[LAK] hexagonal Pd2Ge: formation energy = -0.44 eV/atom
[DFT (r2SCAN)] SrB2S3O13 (Pnma): formation energy = -1.98 eV/atom
[hybrid DFT (HSE06)] HfSeCl2 (R3m): formation energy = -1.07 eV/atom
[vdW-DF] YVSe4 (I4_1/a): formation energy = -1.04 eV/atom
[DFT (r2SCAN)] NbCoCu4 (F-43m): formation energy = 0.13 eV/atom
[DFT (r2SCAN)] MgCoNi (Amm2): formation energy = -0.07 eV/atom
[hybrid DFT (HSE06)] HfMn2Cu (P4/mmm) (remark: doubtful: it includes the strain energy of another functional's geometry): formation energy = 0.33 eV/atom
[WC] Ge2Mg2S3Te (Cm): formation energy = -0.77 eV/atom